## Sc2AlSi2 (P4/mbm)
r²SCAN results
⟨σ_abs⟩/V over the 700–1350 nm band for a small sphere in H₂O: 4.8 μm² per μm³
⟨σ_abs⟩/V over the 400–700 nm band for a small sphere in H₂O: 10.8 μm² per μm³